According to PBEsol, Sc2Rh4SnGe (P4/nmm) has a unit cell volume of 245.4 Å³ and a number of atoms in the cell of 16. At the PBE+D3(BJ) level, In3GaAs2P2 (Amm2) shows a unit cell volume (16 atoms) of 409.4 Å³ and a volume per atom of 25.59 Å³. At the PBEsol level, Pr2O2S (P-3m1) shows a unit cell volume of 87.25 Å³ and a number of formula units Z of 1. At the PET-MAD-S 1.6 (machine-learned potential) level, Ga2AlN3 (P3m1) shows a cell volume (6 atoms) of 66.39 Å³. According to OFR2, BaLaScHfO6 (R3) has a volume of the unit cell (hexagonal axes, Z = 3) of 445.5 Å³ and a volume per atom of 14.85 Å³. At the r2SCAN level, hexagonal Ru3Co3ScP4 (P-6m2) shows a unit-cell volume (Z = 1) of 137.8 Å³ and a volume per atom of 12.53 Å³. At the PET-OMat-S+D3(BJ) (machine-learned potential) level, SnO (Cmce) shows a cell volume of 271.1 Å³, a number of formula units Z of 8 and a volume per atom of 16.95 Å³. At the r2SCAN+rVV10 level, trigonal Au2Pt (P-3m1) shows a unit cell volume of 49.63 Å³, a number of formula units Z of 1 and a volume per atom of 16.54 Å³. At the LDA level, rhombohedral Cd4MgS2Te3 (R3m) shows a unit cell volume (hexagonal axes) of 883.6 Å³ and a number of formula units Z of 3. According to PET-OMat-S (machine-learned potential), rhombohedral WZr2HfF12 (R-3m) (remark: doubtful: it relaxed to a cell whose proportions differ from the given one's by over 8%) has a conventional cell volume (hexagonal axes) of 903.5 Å³ and a number of atoms in the cell of 48. At the MACE-MPA-0 (machine-learned potential) level, cubic Li5Na3Se4 (P-43m) shows a unit-cell volume of 260.9 Å³, a number of formula units Z of 1 and a volume per atom of 21.74 Å³. At the HSE06 level, orthorhombic NiMg2N2 (Fmmm) shows a volume of the conventional unit cell of 229.4 Å³ and a number of formula units Z of 4. According to PET-MAD-S 1.6 (machine-learned potential), FrTl2NbSe4 (I-42m) has a conventional cell volume of 567.5 Å³ and a number of atoms in the cell of 16. At the PBEsol level, Y2ScAlO6 (R-3) shows a unit cell volume (hexagonal axes, Z = 3) of 337.5 Å³. According to PBE, hexagonal FeCo (P-6m2) has a unit cell volume of 22.72 Å³ and a number of atoms in the cell of 2. According to r2SCAN, orthorhombic RhCo3FeCrSi2 (Pmm2) has a cell volume V (8 atoms) of 92.64 Å³. According to HSE06, monoclinic Ba2N6BrCl (Pm) has a unit cell volume of 203.4 Å³ and a number of atoms in the cell of 10. According to MS2, rhombohedral SbI3 (R-3) has a unit cell volume (hexagonal axes) of 1068 Å³ and a number of atoms in the cell of 24. At the r2SCAN level, monoclinic GeSi5 (Cm) shows a cell volume (24 atoms) of 528.7 Å³. According to r2SCAN, Ba2BiSbO6 (C2/m) has a unit-cell volume of 314.5 Å³ and a number of formula units Z of 2. According to LDA, 1T-PtTe2 has a conventional cell volume of 70.62 Å³ and a number of formula units Z of 1. According to PBEsol, TiCo5 (P-62m) has a cell volume V of 65.45 Å³ and a number of formula units Z of 1. At the PBE+D3(BJ) level, ZrCl4 (P2/c) shows a cell volume of 272.4 Å³ and a number of formula units Z of 2. At the SevenNet-0 (machine-learned potential) level, Li2ZnSiTe4 (P1) shows a unit-cell volume (Z = 2) of 463.1 Å³. At the PBE level, trigonal Nb6Zr2C3N5 (P3m1) shows a unit cell volume of 187.5 Å³, a number of atoms in the cell of 16 and a volume per atom of 11.72 Å³. At the r2SCAN level, hexagonal Ti3GeN2 (P6_3/mmc) shows a volume of the conventional unit cell (12 atoms) of 139.2 Å³. According to HSEsol, orthorhombic Cu3Al2Ni (Pmmm) has a unit cell volume (6 atoms) of 71.34 Å³ and a volume per atom of 11.89 Å³. According to r2SCAN, tetragonal Ni15CrSb4 (P4/mmm) has a cell volume of 245.4 Å³ and a number of atoms in the cell of 20. At the PBEsol level, orthorhombic Zn3MgSr4Ge4 (Pmm2) shows a volume of the unit cell of 292.8 Å³, a number of atoms in the cell of 12 and a volume per atom of 24.40 Å³. According to r2SCAN+D3(BJ), GaNbS2Se2 (Pm) has a volume of the conventional unit cell (6 atoms) of 135.2 Å³. According to PBE, trigonal HfSi4C5 (P3m1) has a unit cell volume of 116.6 Å³ and a number of atoms in the cell of 10. According to PBEsol, cubic Rh3IrHf4As4 (P-43m) has a cell volume of 218.2 Å³, a number of atoms in the cell of 12 and a volume per atom of 18.18 Å³.